Computed values

With optB86b-vdW, we obtain for MoVC [P3m1] a unit-cell volume (3 atoms) of 34.79 Å³.